Cu6Zn3Sn3Se4S8 (Cm) by DFT-r2SCAN -> elastic constant (C11) 128 GPa, elastic constant (C12) 35.2 GPa, elastic constant (C13) 59.6 GPa, elastic constant (C22) 118 GPa, elastic constant (C23) 60.0 GPa, elastic constant (C33) 97.9 GPa
Fr6H2BrCl3 (Cm), -3% biaxial strain in the (100) plane by DFT (LDA) -> calculated band gap 2.2 eV